DFT results

Compound, Space group, System, Theory, Result
BaCaGe, Pnma, -, hybrid DFT (HSE06), calculated energy band gap 0.66 eV
Sr2LuTaO6, R-3, -, DFT (r2SCAN), density 7.54 g cm⁻³; energy relative to competing phases 7 meV atom⁻¹; cohesive energy 6.77 eV atom⁻¹
hexagonal rhenium diboride, -, "ε_[0001] = +1%, uniaxial", PET-OMAD-S (machine-learned potential), strain energy 2.321 meV atom⁻¹; uniaxial stress (tension positive) 8.127 GPa
SrCaSnS4, Ama2, -, hybrid DFT (HSE06), calculated direct band gap 3.63 eV